DFT results

compound  symmetry  system  theory  result
Bi2Te3/BiTeCl vdW heterojunction  -  -  r²SCAN+rVV10  binding energy 10.6 meV/Å²; spacing 3.44 Å; interface dipole -0.0282 eV
Hf2N2Se  P6_3/mmc  +1.5% biaxial strain in the (0001) plane, other dimensions held  DFT-HSE06  lowest optical phonon at the zone centre (negative if imaginary) 48.56 cm⁻¹